Calculated properties

Formula  Symmetry  Functional  Remark  Result
Sr2Pt4ZnGa3  P-4m2  r2SCAN meta-GGA  elastically unstable  single-crystal elastic constant C11 136 GPa; single-crystal elastic constant C12 58.9 GPa; single-crystal elastic constant C13 107 GPa; single-crystal elastic constant C33 132 GPa; single-crystal elastic constant C44 36.4 GPa; single-crystal elastic constant C66 -14.1 GPa
WOF3  P212121  r2SCAN+U and HSE06  -  single-crystal elastic constant C11 40.4 GPa; single-crystal elastic constant C12 27.2 GPa; single-crystal elastic constant C13 18.8 GPa; single-crystal elastic constant C22 92.4 GPa; single-crystal elastic constant C23 31.7 GPa; single-crystal elastic constant C33 75.1 GPa
Y$_{5}$Ir$_{3}$  P4/ncc, No. 130  r2SCAN meta-GGA  -  single-crystal elastic constant C11 131 GPa; single-crystal elastic constant C12 87.9 GPa; single-crystal elastic constant C13 61.0 GPa; single-crystal elastic constant C33 124 GPa; single-crystal elastic constant C44 34.6 GPa; single-crystal elastic constant C66 26.3 GPa
Ca$_{2}$Pd$_{6}$Ge  C2/m, No. 12  r2SCAN meta-GGA  -  single-crystal elastic constant C46 -3.6 GPa
Ti$_{2}$VS$_{4}$  C2/m, No. 12  r2SCAN meta-GGA  -  single-crystal elastic constant C11 153 GPa; single-crystal elastic constant C12 41.7 GPa; single-crystal elastic constant C13 54.0 GPa; single-crystal elastic constant C22 163 GPa; single-crystal elastic constant C23 35.7 GPa; single-crystal elastic constant C33 152 GPa
TiCu$_{3}$Zn$_{9}$  C2/m, No. 12  r2SCAN meta-GGA  -  single-crystal elastic constant C44 85.7 GPa; single-crystal elastic constant C55 53.6 GPa; single-crystal elastic constant C66 54.5 GPa; single-crystal elastic constant C15 -3.5 GPa; single-crystal elastic constant C25 0.3 GPa; single-crystal elastic constant C35 0.2 GPa
Mn$_{2}$CoRu  P4/mmm, No. 123  r2SCAN meta-GGA  -  single-crystal elastic constant C11 304 GPa; single-crystal elastic constant C12 141 GPa; single-crystal elastic constant C13 149 GPa; single-crystal elastic constant C33 268 GPa; single-crystal elastic constant C44 146 GPa; single-crystal elastic constant C66 135 GPa
Ca2RuSn2  C2/m  r2SCAN meta-GGA  -  single-crystal elastic constant C44 30.2 GPa; single-crystal elastic constant C55 26.6 GPa; single-crystal elastic constant C66 31.8 GPa; single-crystal elastic constant C15 0.8 GPa; single-crystal elastic constant C25 5.0 GPa; single-crystal elastic constant C35 -0.4 GPa
AgBi  P2$_{1}$/m, No. 11  r2SCAN+rVV10  -  single-crystal elastic constant C11 83.7 GPa; single-crystal elastic constant C12 66.8 GPa; single-crystal elastic constant C13 62.3 GPa; single-crystal elastic constant C22 90.2 GPa; single-crystal elastic constant C23 66.0 GPa; single-crystal elastic constant C33 114 GPa
La$_{2}$RuCuN  P4/mmm, No. 123  r2SCAN meta-GGA  -  single-crystal elastic constant C11 164 GPa; single-crystal elastic constant C12 49.6 GPa; single-crystal elastic constant C13 53.8 GPa; single-crystal elastic constant C33 342 GPa; single-crystal elastic constant C44 23.5 GPa; single-crystal elastic constant C66 30.0 GPa
inverse spinel nickel cobaltite  Imma, No. 74  r2SCAN+U  -  single-crystal elastic constant C11 305 GPa; single-crystal elastic constant C12 119 GPa; single-crystal elastic constant C13 192 GPa; single-crystal elastic constant C22 335 GPa; single-crystal elastic constant C23 165 GPa; single-crystal elastic constant C33 252 GPa
HfTaSn  I4/mmm, No. 139  r2SCAN meta-GGA  -  single-crystal elastic constant C11 158 GPa; single-crystal elastic constant C12 147 GPa; single-crystal elastic constant C13 101 GPa; single-crystal elastic constant C33 271 GPa; single-crystal elastic constant C44 36.9 GPa; single-crystal elastic constant C66 142 GPa
Y$_{2}$FeIr$_{4}$B$_{4}$  Fmmm, No. 69  r2SCAN meta-GGA  -  single-crystal elastic constant C44 122 GPa; single-crystal elastic constant C55 116 GPa; single-crystal elastic constant C66 117 GPa
La2Ti3O9  C2/m  r2SCAN meta-GGA  -  single-crystal elastic constant C46 0.5 GPa
Ti$_{3}$Mn$_{2}$Au  P4/mmm, No. 123  r2SCAN meta-GGA  -  single-crystal elastic constant C11 130 GPa; single-crystal elastic constant C12 50.4 GPa; single-crystal elastic constant C13 74.3 GPa; single-crystal elastic constant C33 127 GPa; single-crystal elastic constant C44 66.3 GPa; single-crystal elastic constant C66 48.3 GPa
Sc$_{6}$As$_{3}$Se$_{2}$S  C2/m, No. 12  r2SCAN meta-GGA  -  single-crystal elastic constant C46 -8.5 GPa